Calculated properties

r2SCAN gives orthorhombic LuFeB4 (space group Pbam) a plasma energy ħω_p of 2.25 eV, an rms Fermi velocity ⟨v_F²⟩^(1/2) of 3.10 ×10⁵ m/s, a resistivity–mean free path product (ρλ) of 31.5 ×10⁻¹⁶ Ω m², a smallest intraband plasma frequency of 1.77 eV, a Drude plasma energy (maximum over directions) of 2.50 eV and a resistivity–mean free path product along the best axis of 26.0 ×10⁻¹⁶ Ω m².
r2SCAN+U gives rhombohedral MnZr(BO3)2 (space group R-3) (600 K) a cubic anharmonic force as a percentage of the harmonic force at classical thermal displacements of 19, a Γ_4ph as a percentage of Γ_total for heat-carrying phonons of 11 and a tunnelling contribution as a percentage of thermal conductivity of 14.
optB88-vdW predicts that cubic WMnFeAl (space group F-43m) has an electronic DOS in a window of about ±0.2 eV centered on the Fermi energy of 0.217 states/eV per atom and a ⟨vF⟩ of 2.189 10⁵ m/s.
r2SCAN predicts that orthorhombic ScZn3 (space group Pnma) has an interband ε2 at 3 eV of 11 and an interband ε2 at 5 eV of 10.
r2SCAN gives monoclinic Ca8RhSn2 (space group C2/m) a C46 of 3.6 GPa.
HSE06 gives tetragonal ScRhZn2 (space group I4/mmm) (keeping the ScRhCu2 lattice) an electronic DOS in a window of about ±0.2 eV centered on the Fermi energy of 0.207 states/eV per atom and a ⟨vF⟩ of 9.597 10⁵ m/s.
r2SCAN+rVV10 gives the point defect V_O^0 in trigonal Li3BiZn2O6 (space group P3112) (O-rich limit) a formation energy E_f of 2.22 eV.
r2SCAN+rVV10 gives monoclinic C12H12MnN10O2 (space group P21/c) an average QTAIM charge of Mn of 1.54 e, an average QTAIM charge of C of 0.34 e, an average QTAIM charge of O of -1.30 e, an average QTAIM charge of N of -0.64 e and an average QTAIM charge of H of 0.28 e.
r2SCAN gives rhombohedral SnPb3S3Se (space group R3m) a lowest zone-center optical phonon frequency (negative if imaginary) of -44.08 cm^-1.
SCAN+rVV10 predicts that tetragonal V2RhPt (space group P4/mmm) (remark: doubtful: it includes the strain energy of another functional's geometry) has an E_form of -0.64 eV per atom.
PBE0 gives hexagonal TmBO3 (space group P-62c) a mass density of 6.11 g cm⁻³ and an energy above the lowest-energy combination of other phases of 83 meV/atom.
optPBE-vdW predicts that trigonal SrMgAu2Ga2 (space group P-3m1) has an E_form of -0.62 eV per atom.
r2SCAN gives Ca3Au4Ga4 (space group Immm) a plasma energy ħω_p of 5.03 eV, an rms Fermi velocity ⟨v_F²⟩^(1/2) of 6.98 ×10⁵ m/s, a resistivity–mean free path product (ρλ) of 14.4 ×10⁻¹⁶ Ω m², a smallest intraband plasma frequency of 3.66 eV, a Drude plasma energy (maximum over directions) of 5.84 eV and a resistivity–mean free path product along the best axis of 11.0 ×10⁻¹⁶ Ω m².
r2SCAN gives monoclinic Hf2TiNi2Pd2As4 (space group Pm) a shortest Ni–As bond length of 2.36 Å, a shortest Pd–As bond length of 2.48 Å, a shortest Ti–As bond length of 2.49 Å and a shortest Hf–As bond length of 2.69 Å.
HSE06 predicts that tetragonal Sr5Cu (space group P4/mmm) has an E_form of 0.04 eV per atom.
r2SCAN+U+rVV10 predicts that triclinic Tl2MoI4Cl2 (space group P-1) has an electron effective mass for density of states calculations of 2.7 m0, an effective conduction band density of states (300 K) of 1.1e+20 cm^-3, an energy of the next same-spin conduction band above the lowest conduction band of 1.82 eV, a mh* of 1.7 m0, a m*_DOS,h of 3.0 m0 and an effective density of states at the valence band edge at 300 K of 1.3e+20 cm^-3.